Formula; Symmetry; Theory; Remark; Result
LiIn3P2Se2; P-4m2; DFT-PBEsol; -; "volume of the conventional unit cell 204.3 Å³; number of formula units Z 1"
ordered Sc0.6In0.2Al0.2N; R3m; DFT (LDA); -; "conventional cell volume (hexagonal axes, 30 atoms) 318.0 Å³; volume per atom 10.60 Å³"
Ta16Cu2Au2Al3Ga; I422; DFT-PBEsol; -; "conventional cell volume 803.6 Å³; number of formula units Z 2"
Sc2AsSe; P63/mmc; DFT (r2SCAN); -; "cell volume V 164.9 Å³; number of atoms in the cell 8"
Hf3Nb3C2N4; Cm; DFT (r2SCAN); -; "volume of the conventional unit cell 272.7 Å³; number of atoms in the cell 24"
CsLaS2; R3m; WC; -; "unit cell volume (hexagonal axes, Z = 3) 380.6 Å³; volume per atom 31.72 Å³"
CoAg4Cu3; Pm; EAM (force field); -; cell volume V (Z = 1) 117.9 Å³
C15 ScAl2; Fd-3m; DFT-PBEsol; -; volume of the unit cell (24 atoms) 427.0 Å³
SnMo3Se8; R-3; DFT (r2SCAN); -; unit cell volume (hexagonal axes, Z = 3) 787.0 Å³
WCr2; I4/mmm; DFT (r2SCAN); -; volume of the conventional unit cell (6 atoms) 80.64 Å³
MnFePtGa; F-43m; DFT (r2SCAN); doubtful; "volume of the unit cell (16 atoms) 218.9 Å³; volume per atom 13.68 Å³"
Pt3Pd5; R-3m; PET-OMAD-S (machine-learned potential); -; unit cell volume (hexagonal axes, Z = 3) 351.8 Å³
ordered WGe0.25Si1.75; Pmm2; DFT (r2SCAN); -; unit cell volume (12 atoms) 163.4 Å³
Cs2ThI6; Fm-3m; PET-MAD-S 1.6 (machine-learned potential); -; conventional cell volume (Z = 4) 1790 Å³
Hf2PdNi3Al2; P-4m2; PET-OMat-S (machine-learned potential); -; "volume of the unit cell (8 atoms) 117.5 Å³; volume per atom 14.68 Å³"
Cu5S3Se2; R3m; MACE-MPA-0 (machine-learned potential); -; "unit cell volume (hexagonal axes) 576.1 Å³; number of formula units Z 3; volume per atom 19.20 Å³"